Simulation summary

At the r2SCAN meta-GGA level, Y3PdCd3Ge2 (No. 189) shows an average volume of yttrium atoms by Bader partitioning of 16.6 Å³, an average volume of palladium atoms by Bader partitioning of 23.4 Å³, an average volume of cadmium atoms by Bader partitioning of 22.0 Å³ and an average volume of germanium atoms by Bader partitioning of 28.3 Å³.
According to r²SCAN+U, CoTe6O13 (No. 2) has a magnetic moment of 0.00 μB/atom.
According to r²SCAN+rVV10, a cubic TaC(100)/cubic Ca(100) stack has a work of separation of 1.42 J m⁻², a minimum atom–atom distance between film and substrate of 2.54 Å and a CPD of 0.699 eV.
According to r2SCAN meta-GGA, CuSCN (No. 186) has a √⟨u_c²⟩ of Cu at 298 K of 0.106 Å, a square root of the mean-square displacement (MSD) of Cu along an axis normal to c at 298 K of 0.160 Å, a √⟨u_c²⟩ of C at 298 K of 0.100 Å, a square root of the mean-square displacement (MSD) of C along an axis normal to c at 298 K of 0.144 Å, a √⟨u_c²⟩ of N at 298 K of 0.100 Å and a square root of the mean-square displacement (MSD) of N along an axis normal to c at 298 K of 0.178 Å.
According to r²SCAN+D4, RbNaCd2P2 (P4mm) (on the lattice of RbNaMg2P2) (remark: doubtful) has an average high-frequency dielectric constant of 8.074 and a directionally averaged long-wavelength refractive index of 2.841.
According to r2SCAN meta-GGA, Pt4NiCu5 (P4/mmm) (+2% biaxial strain in the (001) plane, other dimensions held) has an average nearest-neighbor distance of 2.607 Å, a shortest Cu–X distance (X in the first shell) of 2.481 Å and a d_max from Cu to its first coordination shell of 2.985 Å.
At the DFT (PBEsol) level, Ti2Pt2Ni2InAl (P-4m2) (at 9 GPa) shows an average volume per atom of 13.8 Å³/atom.
At the r²SCAN with HSE06 band edges level, interstitial H in MgCd3O4 (P-43m) (in the growth that favours it most) shows a defect formation energy with E_F halfway between the VBM and CBM of -0.48 eV.
At the HSE06 hybrid DFT level, the Ca2Zn3Ge (110) surface (No. 26) (11.4 Å slab) shows an average DOS within approximately ±0.2 eV of the Fermi level of 0.326 states/eV per atom.
According to r2SCAN meta-GGA, MoSi2-type Ti2Pd (calculated at 600 K) has a phonon frequency below which 50% of the heat is carried of 62 cm⁻¹ and a phonon frequency below which 90% of the heat is carried of 226 cm⁻¹.
At the rev-vdW-DF2 level, Ti3Nb3W2O16 (P-1) shows a magnetic moment of 0.00 μB/atom.
According to r2SCAN meta-GGA, Sr3ScHf2O9 (P-3m1) has an electronic density of states N(E_F) with SO coupling of 0.34 per eV per atom.
At the r²SCAN and r²SCAN+rVV10 level, SrCd2As2 (P-3m1) shows a clamped-ion dielectric permittivity ε(∞) of 11.3, a lattice contribution to the static dielectric constant of 7.97, an index of refraction of 3.36, a n_max − n_min of 0.229, a normal-incidence reflectivity from ε_∞ of 0.293 and an α_e of 23.5 Å³ per formula unit.
At the r²SCAN+rVV10 with HSE06 band edges level, a native chlorine interstitial (Cl(i)) in DyAl3Cl12 (No. 151) (remark: 4f levels left out) shows a trap level E_t − E_v (0/+1) of 1.37 eV, a trap depth E_c − E_t (0/+1) of 4.33 eV, a trap level E_t − E_v (-1/0) of 1.41 eV and a trap depth E_c − E_t (-1/0) of 4.29 eV.
At the r2SCAN meta-GGA level, Cu3In3O8 (No. 14) shows an antiferromagnetic transition temperature of 68 K, a T_MF of 122 K, a Curie-Weiss temperature θ_CW of -75 K, a magnon band width of 95 meV, a maximum spin-wave velocity of 32 km s⁻¹ and a minimum magnon velocity v_min of 15 km s⁻¹.
According to r²SCAN+rVV10, Y6Ge2BiSe3 (No. 12) has an unscreened Drude plasma energy of 3.08 eV, a lowest bare plasma energy over all polarisations of 2.92 eV, a lowest-energy plasmon of 15.69 eV, an interband absorption edge of 0.70 eV, a solar absorptivity of the opaque material of 63 % and a fraction of daylight transmitted by a 10-nm-thick film of 43 %.
According to r²SCAN shifted to the HSE06 gap, BiScUO6 (P-31c) has an optical absorption edge at 1 μm⁻¹ (direct transitions only) of 3.34 eV, a calculated E_onset − E_g of 0.28 eV, an optical absorption edge at 10 μm⁻¹ (direct transitions only) of 4.01 eV, an absorption coefficient at 589 nm from direct transitions of 0.00 per μm and a limiting efficiency of a 0.5-micrometre-thick solar cell based on the direct absorption spectrum of 1.9 %.
At the r2SCAN meta-GGA level, Ti5Zn6In (No. 71) shows a formation energy from the elements of -0.21 eV per atom.
At the r²SCAN with the coupling to phonons level, Ba2CaRh (C2/m) (spin-orbit: if heavy) shows an electronic heat capacity coefficient calculated with r2SCAN, after any correction for spin-orbit interaction of 9.39 mJ/(mol K²).
According to r2SCAN meta-GGA, CeZnSbO (No. 129) (calculated at 300 K) has a phonon frequency below which 50% of the heat is carried of 49 cm⁻¹ and a phonon frequency below which 90% of the heat is carried of 278 cm⁻¹.
According to r2SCAN meta-GGA, Zr4Co3Ni (No. 25) has a saturation magnetization of 0.030 T and a DOS spin polarization at E_F of -4 %.
According to the study of doping limits (r²SCAN, against HSE06's band edges), chalcopyrite ZnGeAs2 has a depth of the n-type pinning level below the bottom of the conduction band of 0.032 eV and a p-type Fermi level limit above E_v of -0.39 eV.
According to r²SCAN with HSE06 band edges, a vacant titanium site (VTi) in anatase TiO2 (No. 141) (in the growth environment that most promotes this defect) (remark: further charges may be stable) has a defect formation energy with E_F halfway between the VBM and CBM of 5.22 eV.
At the r2SCAN meta-GGA level, ScInS2 (P63/mmc) (+1% biaxial strain in the (10-10) plane, other dimensions held) shows a m_e* of 0.43 m_e.
According to r²SCAN+rVV10 with HSE06 band edges, substitutional vanadium on the copper site in Cu2CdGeTe2Se2 (No. 5) (in the growth environment that most promotes this defect) (remark: further charges may be stable) has a defect formation energy ΔH_D,q (q = +2, E_F = E_V) of 1.21 eV and a defect formation energy ΔH_D,q (q = +1, E_F = E_V) of 1.42 eV.
According to r²SCAN+rVV10, Cs3BiBr6 (No. 84) has an energy above the convex hull of 0.0 meV/atom, an E_coh of 3.01 eV per atom, a density of 4.70 g/cm3 and a formation energy with SOC of -1.593 eV per atom.
At the HSE06+BSE level, GaSbO3 (No. 160) shows a n at 589 nm including e–h interaction of 2.305.
At the SCAN level, C2H12B2N2 (No. 14) shows a harmonic mean of the directional hole effective masses of 1.939 m_e.
At the r2SCAN meta-GGA level, Cu2AsS3 (Cmc21) shows an elastic tensor component C44 of 9.6 GPa, an elastic tensor component C55 of 25.9 GPa and an elastic tensor component C66 of 7.3 GPa.
According to r2SCAN meta-GGA, the Nb2RuB2 (100) surface (No. 128) (half a plane of Ru termination above 2 B) has a shift of the outer Ru atoms toward the vacuum, relative to the slab midplane of -0.18 Å.
According to r²SCAN with HSE06 band edges, substitutional nickel on the rhodium site (NiRh) in HgRh2Se4 (No. 227) (in the growth environment that most promotes this defect) has a defect formation energy ΔH_D,q (q = -1, E_F = E_V) of 0.88 eV.
At the Boltzmann equation in r²SCAN level, Be3As2 (No. 137) (temperature: 300) shows a BTE-calculated mean phonon thermal conductivity κ_ph at 300 K using the r²SCAN functional of 11.81 W/(m K), a lattice thermal conductivity along the least conductive direction at 300 K (BTE, r2SCAN) of 8.26 W/(m K), a κ_ph anisotropy ratio (max/min, 300 K, r2SCAN-BTE) of 1.65, a mean phonon Γ/ω at 300 K (r2SCAN BTE) of 1.56 % and an off-diagonal fraction κ_OD/κ_L at 300 K (BTE, r2SCAN) of 5.73 %.